{"formula": "zinc-blende BeSe", "sg": "F-43m", "xc": "GGA-PBEsol", "cell volume V [Å³]": 135.4, "number of atoms in the cell": 8, "volume per atom [Å³]": 16.92}
{"formula": "scandium monogermanide (ScGe)", "sg": "Fm-3m, cubic", "xc": "GGA-PBE", "cell volume V (8 atoms) [Å³]": 169.5}
{"formula": "PdPb2", "sg": "I4/mcm", "xc": "GGA-PBE", "cell volume V (Z = 4) [Å³]": 290.9, "volume per atom [Å³]": 24.25}
{"formula": "HfTi2O6", "sg": "C2, monoclinic", "xc": "GGA-PBE", "cell volume V (Z = 2) [Å³]": 380.9}